## W2Ni6Ru (space group C2/m)
DFT (r2SCAN) results
ħω_p: 3.29 eV
square root of the mean-square Fermi velocity: 2.62 ×10⁵ m/s
ρλ: 13.2 ×10⁻¹⁶ Ω m²
smallest principal plasma frequency: 2.94 eV
largest principal plasma frequency: 3.74 eV
product of bulk resistivity and mean free path (ρ0λ) along the optimal axis: 10.3 ×10⁻¹⁶ Ω m²

## ZrFeIr4Zn2 (space group P4/mmm)
DFT (r2SCAN) results
ħω_p: 3.57 eV
square root of the mean-square Fermi velocity: 6.02 ×10⁵ m/s
ρλ: 23.9 ×10⁻¹⁶ Ω m²
smallest principal plasma frequency: 3.40 eV
largest principal plasma frequency: 3.66 eV
product of bulk resistivity and mean free path (ρ0λ) along the optimal axis: 23.1 ×10⁻¹⁶ Ω m²